## Co3Ga7 (space group Im-3m), (111) surface
BEEF-vdW, on RPBE's structures results
BEEF-vdW hydrogen adsorption energy E$_{ads}$: -0.19 eV
BEEF-vdW sulfur adsorption energy E$_{ads}$: -1.45 eV
hydrogen adsorption energy minus sulfur adsorption energy with the BEEF-vdW functional: 1.25 eV